[DFT-PBE] Ge3Si (P3m1): unit cell volume = 183.2 Å³, number of formula units Z = 2
[MACE-MPA-0 (machine-learned potential)] Pd₅ZrSc₄ (P4/mmm, No. 123): unit cell volume (10 atoms) = 183.3 Å³
[r2SCAN+D3(BJ)] Pt₅S₃Se₅Te₂ (P3m1, No. 156): unit cell volume = 316.8 Å³, number of formula units Z = 1
[DFT-PBEsol] Bi₂In₂Pd₃ (C2/m, No. 12): unit cell volume (Z = 2) = 301.2 Å³
[DFT-r2SCAN] ZnBePbSe₃ (P3m1, No. 156): unit cell volume = 149.7 Å³, number of formula units Z = 1, volume per atom = 24.94 Å³
[DFT-r2SCAN] ecandrewsite (zinc metatitanate): unit cell volume (hexagonal axes) = 309.0 Å³, number of atoms in the cell = 30
[DFT-r2SCAN] Pt₂I₃Cl (P2₁, No. 4): unit cell volume = 397.0 Å³, number of formula units Z = 2, volume per atom = 33.08 Å³
[DFT-PBEsol] MgB₂C₂ (Pnnm, No. 58): unit cell volume (10 atoms) = 91.56 Å³